Compound & Space group & Theory & Saturation magnetization [T] & P(E_F) [%] \\
\hline
Ag2CrO2 & P-3m1 & r²SCAN+U & 0.50 & 81 \\